HfZrTiNi2Pd2As4 [Pm] / DFT-r2SCAN / energy above the hull (EAH) 9 meV/atom / cohesive energy 4.99 eV atom⁻¹ / N(EF) 0.13 per eV per atom / Sommerfeld constant without mass enhancement 3.3 mJ/(mol K²) / density ρ 8.67 g/cm³ / formation energy per atom including spin-orbit coupling -0.832 eV atom⁻¹
Mn3FeAl2B4 [Cm] / PBEsol+DMFT / electronic specific heat coefficient 60.45 mJ/(mol K²)